DFT results

Q: What does DFT-PBEsol give for Cu3GaS6 (Cmmm) (remark: doubtful)?
A: The cell volume (Z = 2) is 345.4 Å³.

Task: estimate the WC result for Au2YMg (Amm2) (remark: doubtful: it relaxed to a cell whose proportions differ from the given one's by over 8%).
Answer: cell volume 167.3 Å³ and number of atoms in the cell 8

Q: What does PET-OMat-S (machine-learned potential) give for PtNiSi2 (Pmn2_1)?
A: The cell volume (Z = 2) is 110.6 Å³ and the volume per atom is 13.82 Å³.

Q: What does SevenNet-0 (machine-learned potential) give for Ga2AlInN3P (Pm)?
A: The cell volume (Z = 1) is 116.6 Å³.

Q: What does DFT-r2SCAN give for Ni3S8 (R-3)?
A: The cell volume (hexagonal axes, 33 atoms) is 534.9 Å³.

Q: What does SevenNet-0 (machine-learned potential) give for PbSi3Ge4 (Amm2)?
A: The cell volume is 393.5 Å³, the number of atoms in the cell is 16 and the volume per atom is 24.59 Å³.

Q: What does Stillinger-Weber (force field) give for Cd4S3Se (Pmm2)?
A: The cell volume is 204.2 Å³, the number of formula units Z is 1 and the volume per atom is 25.52 Å³.

Q: What does PET-OMAD-S (machine-learned potential) give for 1T-palladium diselenide (P-3m1)?
A: The cell volume (3 atoms) is 57.06 Å³.

Task: estimate the DFT-PBE result for nickel (Ni) (Fm-3m).
Answer: cell volume 43.57 Å³, number of atoms in the cell 4 and volume per atom 10.89 Å³

Q: What does DFT-PBE give for Ge3C (R3m)?
A: The cell volume (hexagonal axes) is 214.8 Å³ and the number of formula units Z is 3.

Task: estimate the MACE-MPA-0 (machine-learned potential) result for TeSe2O6 (P2_1/c).
Answer: cell volume 311.5 Å³ and number of atoms in the cell 18

Task: estimate the DFT-r2SCAN result for CaSrNaKI6 (R3).
Answer: cell volume (hexagonal axes) 1317 Å³ and number of formula units Z 3